r2SCAN+rVV10 run on LiCuS (P6_3/mmc) finished: total magnetic moment = 0.00 μB per formula unit
GGA-PBEsol run on YMn2Sn2 (I4/mmm) (remark: not the ground state) finished: net magnetic moment = 4.59 μB per formula unit
r2SCAN meta-GGA run on Na2CuAuBr6 (P1) finished: net magnetic moment per formula unit = 0.00 μB
r2SCAN meta-GGA run on Cs3LuSc2O6 (Pna2_1) finished: total spin moment = 0.00 μB per formula unit
r2SCAN meta-GGA run on Dy3GaO6 (Cmc2_1) (remark: 4f moments left out) finished: net moment = 0.00 μB per formula unit
r2SCAN meta-GGA run on Cs2TlCuF6 (Cmmm) finished: net magnetic moment = 0.00 μB per formula unit
r2SCAN meta-GGA run on BaLaSbTe (P4/mmm) finished: net magnetic moment = 0.00 μB per formula unit
HSE06 hybrid DFT run on Mn3CdGe2 (P6/mmm) (remark: another spin order may be lower) finished: net moment = 11.16 μB per formula unit
BEEF-vdW run on Co2AlSi (Fm-3m) finished: magnetic moment = 1.13 μB per formula unit
sX-LDA run on Fe3S4 (C2/m) finished: total magnetic moment = 14.0 μB/formula unit
PW91 run on CdMnBi2 (P4/nmm) finished: magnetic moment per formula unit = 0.00 μB
DFT-LDA run on MgRuSn2O6 (C2/m) finished: total spin moment = 0.40 μB/formula unit
GGA-PBE run on Cu2Co2AsSb (P4mm) finished: magnetic moment = 0.49 μB per formula unit
GGA-PBEsol run on Co5Ni3Ge4 (Pmm2) (remark: another spin order may be lower) finished: total magnetic moment = 0.82 μB/formula unit
r2SCAN+rVV10 run on Y2GeI2 (R-3m) finished: total magnetic moment = 0.00 μB/formula unit
r2SCAN meta-GGA run on MgGa5O8 (F-43m) finished: net magnetic moment = 0.00 μB per formula unit